DFT results

monoclinic LiLa₂VO₆ in P2₁/c, #14 was studied in DFT (r2SCAN), where its net moment equals 0.00 μB/formula unit.
BaPbCl2F2 in P4mm was studied in r2SCAN+rVV10, where its total magnetic moment equals 0.00 μB/formula unit.
Within DFT (PBEsol), tetragonal LuPd₂Au in I4̄m2, #119 is found to have a magnetic moment of 0.00 μB/formula unit.
Within r2SCAN+U, CaNiSi₂O₆ clinopyroxene is found to have a total spin moment of 0.00 μB per formula unit.
Within rev-vdW-DF2, 2H-niobium(IV) telluride is found to have a magnetic moment per formula unit of 0.00 μB.
Within DFT (r2SCAN), orthorhombic ScNbB₄ in Immm, #71 is found to have a net magnetic moment of 0.00 μB/formula unit.
orthorhombic SrCa₂H₆ in Pnma, #62 was studied in DFT (r2SCAN), where its magnetic moment equals 0.00 μB/formula unit.
tetragonal EuFCl in P4/nmm, #129 was studied in PBEsol+SOC, where its total spin moment equals 6.96 μB per formula unit.
Within DFT (r2SCAN), NaPtCu in Imma is found to have a total magnetic moment per formula unit of 0.00 μB.
monoclinic C₁₇H₁₃CuN₃O₆ in C2, #5 was studied in r2SCAN+rVV10, where its total magnetic moment equals 1.00 μB per formula unit.
orthorhombic Co₄Al₂InGe in Pmmm, #47 was studied in rVV10 (remark: another spin order may be lower), where its net moment per formula unit equals 1.71 μB.
tetragonal Cs₂VF₄ in I4/mmm, #139 was studied in hybrid DFT (HSE06), where its net moment per formula unit equals 0.00 μB.
tetragonal Ag₂GaAlTe₄ in I4̄, #82 was studied in HSE06+D3, where its net magnetic moment equals 0.00 μB per formula unit.
Within hybrid DFT (HSE06), monoclinic titanium(IV) carbonate (Ti(CO₃)₂) in P2₁/c, #14 is found to have a magnetic moment per formula unit of 0.00 μB.
Within DFT (r2SCAN), BaCaMn4Bi4 in Pm (remark: not the ground state) is found to have a magnetic moment of 16.98 μB per formula unit.
tetragonal RbCuWS₄ in I4̄, #82 was studied in r2SCAN+rVV10, where its net moment equals 0.00 μB/formula unit.
hexagonal vanadium disilicide was studied in DFT (r2SCAN), where its total spin moment equals 0.19 μB per formula unit.
Within DFT (r2SCAN), monoclinic MgGaTiN₃ in Cc, #9 is found to have a magnetic moment of 0.00 μB/formula unit.
triclinic Ca₃CoRhO₆ in P1̄, #2 was studied in r2SCAN+U, where its magnetic moment per formula unit equals 0.00 μB.
monoclinic Na₃YI₂Br₄ in P2₁/c, #14 was studied in DFT (r2SCAN), where its magnetic moment per formula unit equals 0.00 μB.
cubic Ti₄Re₃Cu in Im3̄m, #229 was studied in DFT (r2SCAN), where its net moment equals 0.00 μB/formula unit.
orthorhombic Rb₂AgVSe₄ in Fddd, #70 was studied in DFT (PBE), where its magnetic moment per formula unit equals 0.00 μB.
tetragonal CsAcNb₂O₇ in P4/mmm, #123 was studied in DFT (r2SCAN), where its net moment equals 0.00 μB/formula unit.
orthorhombic LuInO₃ in Ibca, #73 was studied in r2SCAN+rVV10, where its magnetic moment equals 0.00 μB/formula unit.
Within DFT (PBEsol), tetragonal Mn₂AuGa in P4/mmm, #123 is found to have a total magnetic moment per formula unit of 0.00 μB.
Within vdW-DF-C09, CaCu5-type YCo₅ is found to have a total magnetic moment per formula unit of 6.55 μB.
Within r2SCAN+rVV10, orthorhombic ZnInI₃ in Pmma, #51 is found to have a magnetic moment per formula unit of 0.00 μB.
Sn2(AsO4)(PO4)(OH)2·2H2O in P1 was studied in DFT (r2SCAN), where its total magnetic moment per formula unit equals 0.00 μB.
Within DFT (r2SCAN), cubic Hf₂ReIr in Fm3̄m, #225 is found to have a total spin moment per formula unit of 0.00 μB.
Within DFT (r2SCAN), rhombohedral CsLi₆IrO₆ in R3̄m, #166 is found to have a net moment of 0.00 μB/formula unit.
Within hybrid DFT (HSE06), tetragonal plutonium diselenide (PuSe₂) in P4/nmm, #129 is found to have a magnetic moment per formula unit of 4.98 μB.
KPrO2 in R-3m was studied in DFT (r2SCAN) (remark: 4f moments left out), where its total spin moment per formula unit equals 0.00 μB.